First-principles data

Compound  Space group  System  Functional  Result
InTe  R-3m, No. 166  Sb atom occupying a Te lattice site, in the growth that favours it most  r²SCAN+rVV10 with HSE06 band edges  defect formation energy at the valence band maximum (q = 0) 0.80 eV; defect formation energy at the valence band maximum (q = -1) 0.83 eV
Li2PtH6  Fm-3m  interstitial H, in equilibrium with the phases into which the crystal would decompose  r²SCAN with HSE06 band edges  defect formation energy at the valence band maximum (q = +1) -1.22 eV; defect formation energy at the valence band maximum (q = 0) 1.36 eV; defect formation energy at the valence band maximum (q = -1) 5.03 eV